PBEsol gives Ga₃AlAs₄ [No. 8] a wavenumber of the lowest-lying optical phonon at the Brillouin zone centre (negative if imaginary) of 59.61 cm⁻¹.

EAM (force field) predicts that MoCoNiCu [No. 119] has a wavenumber of the lowest-lying optical phonon at the Brillouin zone centre (negative if imaginary) of 139.4 cm⁻¹.

PET-OMAD-S (machine-learned potential) predicts that infinite-layer CaCuO₂ (at 5 GPa) has a wavenumber of the lowest-lying optical phonon at the Brillouin zone centre (negative if imaginary) of 145.4 cm⁻¹.

PBEsol gives Ru2RhPt [P4mm] a wavenumber of the lowest-lying optical phonon at the Brillouin zone centre (negative if imaginary) of 115.7 cm⁻¹, a basal-plane resistivity due to electron-phonon scattering at 300 K of 8.735 micro-ohm cm, a c-axis ρe-ph at 300 K of 13.93 micro-ohm cm, an e-ph coupling constant of 0.589 and an electron mean free path λ (300 K) of 5.540 nm.

PET-OMat-S (machine-learned potential) predicts that TiRu2Ga [P4/mmm] has a wavenumber of the lowest-lying optical phonon at the Brillouin zone centre (negative if imaginary) of 120.5 cm⁻¹.

PBEsol predicts that TiSiC₂ [No. 160] (+2% biaxial strain parallel to (0001), zero out-of-plane strain) has a wavenumber of the lowest-lying optical phonon at the Brillouin zone centre (negative if imaginary) of 174.9 cm⁻¹.

PET-MAD-S 1.6 (machine-learned potential) predicts that HfNb₃N₄ [No. 187] has a wavenumber of the lowest-lying optical phonon at the Brillouin zone centre (negative if imaginary) of 106.3 cm⁻¹.

LDA gives GeSi₂ [No. 74] (at 6 GPa) a wavenumber of the lowest-lying optical phonon at the Brillouin zone centre (negative if imaginary) of 97.63 cm⁻¹.